| Compound | Space group | Case | Method | Remark | Result |
|---|---|---|---|---|---|
| M-holmium tantalate | - | - | r2SCAN meta-GGA | - | Bader partial charge averaged over Ho sites 2.27 e; Bader partial charge averaged over Ta sites 2.95 e; Bader partial charge averaged over O sites -1.31 e |
| BaPdAs2 | Cmcm | electrons | r2SCAN with spin–orbit coupling | The undoped crystal's own electrons and holes change the coefficient by 10 μV/K or more up to 10²¹ per cm³ at 300 K, up to 10²¹ at 600 K and up to 10²¹ at 900 K, and the second set's often at heavier doping and lower temperature too. Those values, of which some even have their sign reversed, hang on the overlap, and on giving electrons and holes the same relaxation time. r2SCAN can close a real gap | peak τ-scaled power factor σS²/τ at 900 K 2.6 ×10¹⁰ W/(m K² s) |
| BaSrLi2P2 | P-3m1 | - | DFT-LDA | - | enthalpy of formation -1.07 eV per atom |
| Hg3ZnSe4 | I-42m | - | DFT-LDA | - | enthalpy of formation -0.32 eV per atom |
| KIrS2 | P63/mmc | - | SCAN | - | computed E_g (direct) 1.649 eV |
| CrTeSe | P21/m | - | r2SCAN+rVV10 | - | density of states at the Fermi level with spin-orbit coupling 0.42 per eV per atom |
| VCdI4 | - | neutral V vacancy in a sheet, 36-atom cell | HSE06 hybrid DFT | - | EA 5.04 eV |
| pyrochlore lanthanum hafnate | - | - | r2SCAN meta-GGA | - | compression modulus 175 GPa |
| LiNb3O8 (lithium triniobate) | C2/c | - | r2SCAN meta-GGA | - | electron Fröhlich parameter α_e 2.62; polaronic binding energy of a conduction electron 235 meV; electron-polaron mass m_pol 2.8 m_e; Fröhlich α (holes) 3.48; polaron binding energy for holes 317 meV |
| AgMn2I6 | P-31m | - | r2SCAN+U+rVV10 | - | μ_0M_s 0.35 T; P(E_F) 100 % |
| Ga3Al2P2Sb3 | R3m | on the lattice of Ga3Al2As2Sb3 | r2SCAN meta-GGA | - | lowest ω_opt(Γ) (< 0 if imaginary) 38.82 cm^-1 |
| YAg2Al | Fm-3m | - | r2SCAN meta-GGA | - | λ at the reflectance dip 660 nm; dip reflectivity R_dip 48 % |